DFT results

Task: estimate the r2SCAN meta-GGA result for TiMn3Pt12 in P4/mmm.
Answer: formation energy from the elements -0.63 eV atom⁻¹

Q: What does r2SCAN meta-GGA give for AgZnIn4 in P4/mmm?
A: The formation energy from the elements is -0.04 eV atom⁻¹.

Q: What does r2SCAN meta-GGA give for NbMoS4 in R-3m (1 + 1 superlattice) (remark: doubtful: it includes the strain energy of another functional's geometry)?
A: The formation energy from the elements is -0.89 eV atom⁻¹.

Task: estimate the DFT-LDA result for PtPdNiGa in Pmmm.
Answer: formation energy from the elements -0.43 eV atom⁻¹

Task: estimate the HSE06 hybrid DFT result for GaAl4PAs4 in Imm2.
Answer: formation energy from the elements -0.61 eV atom⁻¹

Q: What does r²SCAN+rVV10 give for Tl2Te (thallous telluride) in P-3m1?
A: The formation energy from the elements is -0.32 eV atom⁻¹.
In experiments on Tl2Te (C2/c), the formation enthalpy is -19.2 kcal/mol (298 K).

Task: estimate the r²SCAN+U result for CsCaUI6 in P-31c.
Answer: formation energy from the elements -1.60 eV atom⁻¹

Task: estimate the DFT (PBEsol) result for MnCrTa2N2 in P4mm.
Answer: formation energy from the elements -0.84 eV atom⁻¹

Q: What does r2SCAN meta-GGA give for Ba2Sr5Ca5 in C2/m?
A: The formation energy from the elements is 0.03 eV atom⁻¹.

Q: What does r²SCAN+rVV10 give for C25H20N2O8 in P1?
A: The formation energy from the elements is -0.18 eV atom⁻¹.

Q: What does PET-OMAD-S (machine-learned potential) give for V4C in I4_1/amd?
A: The formation energy from the elements is -0.26 eV atom⁻¹.

Task: estimate the DFT (PBEsol) result for Ca2PbWO6 in C2/m.
Answer: formation energy from the elements -2.38 eV atom⁻¹